Calculated properties

1. Mn<sub>2</sub>WO<sub>5</sub> (P-1, No. 2): r²SCAN+U magnetic moment 0.00 μ_B/atom
2. PdZn (Pnma, No. 62): DFT (r2SCAN) magnetic moment 0.00 μ_B/atom